formula	space group	method	remark	result
CaCo2(PO4)2	P-1	r2SCAN+U	-	unit cell volume 332.3 Å³; number of formula units Z 2
Li$_{2}$CsSb	Amm2	DFT (r2SCAN)	-	unit cell volume 264.3 Å³; number of formula units Z 2
Zr$_{2}$BiLiSe$_{6}$	Pmm2	DFT-LDA	-	unit cell volume 276.8 Å³; number of formula units Z 1
Cu$_{2}$MnSiS$_{4}$	Pmn2$_{1}$	PET-OMat-S (machine-learned potential)	-	unit cell volume 297.2 Å³; number of formula units Z 2
Y2CoC	Cmcm	DFT (r2SCAN)	-	unit cell volume (16 atoms) 302.6 Å³; volume per atom 18.91 Å³
Au$_{5}$Sr	P6/mmm	DFT (r2SCAN)	-	unit cell volume 127.9 Å³; number of atoms in the cell 6
TaCo$_{2}$O$_{5}$	P$\bar{1}$	hybrid DFT (HSE06)	-	unit cell volume 165.0 Å³; number of atoms in the cell 16
HfPdSi	P-62m	PET-OMat-S (machine-learned potential)	-	unit cell volume 147.3 Å³; number of atoms in the cell 9; volume per atom 16.37 Å³
Bi$_{8}$InSr$_{4}$	Pmm2	r2SCAN+rVV10	-	unit cell volume (Z = 1) 438.2 Å³; volume per atom 33.71 Å³
AlPd$_{2}$Nb	P4/mmm	AM05	-	unit cell volume 59.24 Å³; number of atoms in the cell 4; volume per atom 14.81 Å³
Mn$_{2}$VSrO$_{7}$	Pmmn	PBE+U	-	unit cell volume (22 atoms) 318.1 Å³
rock salt lithium chloride	-	hybrid DFT (HSE06)	-	unit cell volume (Z = 4) 133.6 Å³
Ga$_{3}$InFe$_{2}$Mn$_{10}$	Pm	DFT (PBE)	-	unit cell volume 201.9 Å³; number of formula units Z 1
SrY11Zn2S10	C2/m	DFT (r2SCAN)	-	unit cell volume 3204 Å³; number of atoms in the cell 144; volume per atom 22.25 Å³
AuAg$_{2}$RbS$_{2}$	C2/c	MACE-MPA-0 (machine-learned potential)	-	unit cell volume (24 atoms) 742.6 Å³; volume per atom 30.94 Å³
Au$_{6}$PdMg	Fmmm	EAM (force field)	-	unit cell volume (32 atoms) 544.2 Å³; volume per atom 17.01 Å³
GaHgCdCsSe$_{4}$	C2	DFT (r2SCAN)	-	unit cell volume (16 atoms) 512.0 Å³; volume per atom 32.00 Å³
NiRu$_{3}$Si$_{2}$	P$\bar{4}$m2	r2SCAN+rVV10	-	unit cell volume 83.72 Å³; number of formula units Z 1; volume per atom 13.95 Å³
In$_{2}$ZnCu$_{2}$S$_{5}$	Cm	hybrid DFT (HSE06)	-	unit cell volume (20 atoms) 424.8 Å³
Co$_{4}$GdB$_{4}$	P4$_{2}$/nmc	MACE-MPA-0 (machine-learned potential)	-	unit cell volume (18 atoms) 175.6 Å³
D022-type trinickel aluminide	-	HISS	doubtful: it relaxed to a cell whose proportions differ from the given one's by over 8%	unit cell volume (Z = 2) 86.82 Å³
RhMnSm$_{2}$O$_{6}$	P$\bar{1}$	r2SCAN+U	-	unit cell volume (Z = 2) 235.4 Å³; volume per atom 11.77 Å³
Co3CuGa4	Im-3m	r2SCAN+D3	-	unit cell volume (Z = 2) 189.1 Å³
CrMo$_{3}$N$_{4}$	P$\bar{3}$m1	MACE-MPA-0 (machine-learned potential)	-	unit cell volume 77.05 Å³; number of atoms in the cell 8